Calculations on hole carriers in AgInS2 (silver indium sulfide) in R-3m with r2SCAN + spin-orbit coupling (remark: The undoped crystal's own electrons and holes change the coefficient by 10 μV/K or more up to 10¹⁹ per cm³ at 600 K and up to 10²⁰ at 900 K, and the second set's often at heavier doping and lower temperature too. Those values, of which some even have their sign reversed, hang on the gap, and on giving electrons and holes the same relaxation time. r2SCAN usually makes a gap too narrow. HSE06 gives these bands a gap of 0.90 eV) yield a highest power factor over relaxation time (300 K) of 62 ×10¹⁰ W/(m K² s), a highest power factor over relaxation time (600 K) of 130 ×10¹⁰ W/(m K² s) and a highest power factor over relaxation time (900 K) of 200 ×10¹⁰ W/(m K² s).
With r2SCAN + spin-orbit coupling, we obtain for hole carriers in PbSe2 (lead selenide) in Pa-3 (remark: The undoped crystal's own electrons and holes change the coefficient by 10 μV/K or more up to 10¹⁸ per cm³ at 300 K, up to 10¹⁹ at 600 K and up to 10¹⁹ at 900 K, and the second set's often at heavier doping and lower temperature too. Those values hang on the gap, and on giving electrons and holes the same relaxation time. r2SCAN usually makes a gap too narrow. HSE06 gives these bands a gap of 0.32 eV) a highest power factor over relaxation time (300 K) of 3.2 ×10¹⁰ W/(m K² s), a highest power factor over relaxation time (600 K) of 11 ×10¹⁰ W/(m K² s) and a highest power factor over relaxation time (900 K) of 23 ×10¹⁰ W/(m K² s).
Calculations on free carriers (electrons) in Ba3V4O13 (barium vanadium oxide) in C2/c with HSE06 + spin-orbit coupling (remark: The electrons are so heavy that they may hop rather than move in bands, which the calculation assumes) yield a highest power factor over relaxation time (300 K) of 1.9 ×10¹⁰ W/(m K² s), a highest power factor over relaxation time (600 K) of 1.2 ×10¹⁰ W/(m K² s) and a highest power factor over relaxation time (900 K) of 0.96 ×10¹⁰ W/(m K² s).
With r2SCAN + spin-orbit coupling, we obtain for free carriers (electrons) in CaCdPb intermetallic in P-62m (remark: The undoped crystal's own electrons and holes change the coefficient by 10 μV/K or more up to 10²¹ per cm³ at 300 K, up to 10²¹ at 600 K and up to 10²¹ at 900 K, and the second set's often at heavier doping and lower temperature too. Those values hang on the overlap, and on giving electrons and holes the same relaxation time. r2SCAN can close a real gap. HSE06 gives these bands no gap) a highest power factor over relaxation time (300 K) of 7.9 ×10¹⁰ W/(m K² s), a highest power factor over relaxation time (600 K) of 23 ×10¹⁰ W/(m K² s) and a highest power factor over relaxation time (900 K) of 34 ×10¹⁰ W/(m K² s).